Computed values

DFT-HSE06 run on Cu2CdSiTeSe3 (110) surface (Cm), a half layer of Te termination above Cd, from the bulk band edges finished: CBM depth below vacuum = 3.65 eV
DFT-HSE06 run on low-temperature Ru2Ge3 (110) surface, Ge termination above Ge and Ge, from the bulk band edges finished: CBM depth below vacuum = 3.60 eV
DFT-HSE06 run on Sc2Se3 (103) surface (Fddd), Sc2Se3 termination above Sc2Se3, from the bulk band edges finished: CBM depth below vacuum = 4.24 eV
DFT-HSE06 run on SiSbSe3, neutral selenium monovacancy (V_{Se}) in a sheet, supercell size: 30 atoms finished: CBM depth below vacuum = 4.36 eV
DFT-HSE06 run on weberite-type Pr3NbO7 (101) surface, a half layer of O termination above O and O, from the bulk band edges (remark: 4f levels left out) finished: CBM depth below vacuum = 2.69 eV
r2SCAN+rVV10 run on SbS2 (310) surface (C2/m), S termination above Sb, from the bulk band edges finished: CBM depth below vacuum = 4.53 eV
r2SCAN+rVV10 run on HgCd7Te8 (F-43m), (110) surface, ending in half a plane of Cd4Te4 over HgCd3Te4, from the bulk band edges finished: CBM depth below vacuum = 4.74 eV
DFT-r2SCAN run on Mg2CdZnS4 (102) surface (I-42m), Mg2CdZnS4 termination above Mg2CdZnS4, from the bulk band edges finished: CBM depth below vacuum = 3.67 eV
DFT (LDA) run on Bi2Sb2S3Se3, phosphorus atom occupying an antimony lattice site (P_{Sb}) (6-fold site) in a sheet, 1/12 substitution (remark: doubtful) finished: CBM depth below vacuum = 4.69 eV
DFT-HSE06 run on BeZnSi2P4 (I-4), (110) surface, ending in ZnSiP2 over BeSiP2, from the bulk band edges finished: CBM depth below vacuum = 3.95 eV
DFT-HSE06 run on defect chalcopyrite ZnGa2S4 (I-4), (100) surface, ending in half a plane of S over ZnGa2, from the bulk band edges finished: CBM depth below vacuum = 4.27 eV
r2SCAN+U+rVV10 run on Rb3W2Cl9 (P63/mmc), (10-11) surface, ending in Cl over Rb, from the bulk band edges finished: CBM depth below vacuum = 1.96 eV
DFT-r2SCAN run on MgZn2S3 (010) surface (Imm2), ZnS termination above MgS, from the bulk band edges finished: CBM depth below vacuum = 3.60 eV
DFT-HSE06 run on Cu2MgSiSeS3 (111) surface (Cm), Cu termination above S, from the bulk band edges finished: CBM depth below vacuum = 3.32 eV
HSE03 run on ordered Sc2S0.5Te2.5 (010) surface (C2/m), 7.8 Å thick film finished: CBM depth below vacuum = 4.36 eV
DFT-HSE06 run on MgAu2F8 (11-1) surface (C2/m), F termination above F, Au (out of AuF), F (out of AuF), F and Mg, from the bulk band edges finished: CBM depth below vacuum = 5.95 eV
DFT-HSE06 run on ordered GeTe0.5S0.5 (001) surface (P21/m), Te termination above Ge, from the bulk band edges finished: CBM depth below vacuum = 3.94 eV
DFT-r2SCAN run on LiSrP3O9 (001) surface (P-1), O termination above O and Sr, from the bulk band edges finished: CBM depth below vacuum = 1.74 eV
DFT-HSE06 run on ZnMoO4 (P21/c), (010) surface, 10.2 Å film finished: CBM depth below vacuum = 3.42 eV
DFT-r2SCAN run on AgCl, film, in (001) orientation,, thickness t ≈ 8 Å finished: CBM depth below vacuum = 4.04 eV
r2SCAN+rVV10 run on pyrite-type MgTe2 (210) surface, a half layer of Te termination above a half layer of Mg, a half layer of Te and Te, from the bulk band edges finished: CBM depth below vacuum = 4.01 eV
DFT-r2SCAN run on CeCoGeH (100) surface (P4/nmm), 9.9 Å thick film finished: CBM depth below vacuum = 3.31 eV
DFT-HSE06 run on CoP2 (100) surface (P21/c), P termination above Co, from the bulk band edges finished: CBM depth below vacuum = 5.10 eV
DFT (LDA) run on Cs2Tl3Cl5 (100) surface (C2/m), 20.0 Å thick film finished: CBM depth below vacuum = 2.51 eV